Simulation summary

orthorhombic MnFe$_{6}$Al$_{5}$ (Cmmm, #65), -2% biaxial strain in the (001) plane
functional: PBEsol+DMFT
long-time d-shell moment in the paramagnet (maximum over sites): 2.183 Bohr magnetons
highest instantaneous on-site magnetic moment of the d electrons: 2.706 Bohr magnetons

trirutile ZnTa$_{2}$O$_{6}$, point defect Cr$_{\mathrm{Zn}}$, 1 in 4
functional: PBEsol+DMFT
long-time d-shell moment in the paramagnet (maximum over sites): 3.638 Bohr magnetons
highest instantaneous on-site magnetic moment of the d electrons: 3.731 Bohr magnetons

tetragonal Co$_{4}$Fe$_{3}$Ni (P$\bar{4}$m2, #115), at 6 GPa
functional: PBEsol+DMFT
long-time d-shell moment in the paramagnet (maximum over sites): 1.549 Bohr magnetons
highest instantaneous on-site magnetic moment of the d electrons: 2.255 Bohr magnetons
mass enhancement m*/m: 2.581

Fe3Pt (Cmmm), on the lattice of Fe3Ni
functional: PBEsol+DMFT
long-time d-shell moment in the paramagnet (maximum over sites): 1.748 Bohr magnetons
highest instantaneous on-site magnetic moment of the d electrons: 2.315 Bohr magnetons